DFT results

BLYP gives BaSm2Ti4O12 (Pm) a volume of the conventional unit cell (171 atoms) of 2245 Å³.
r2SCAN meta-GGA predicts that CuNbO4 (C2/m) has a volume of the conventional unit cell of 141.6 Å³, a number of formula units Z of 2 and a volume per atom of 11.80 Å³.
CHGNet 0.3.0 (machine-learned potential) gives HZO (Pmmn) a volume of the conventional unit cell of 138.3 Å³, a number of atoms in the cell of 12 and a volume per atom of 11.52 Å³.
GGA-PBEsol gives Cd5MgSe3Te3 (P3m1) a volume of the conventional unit cell (Z = 1) of 370.5 Å³.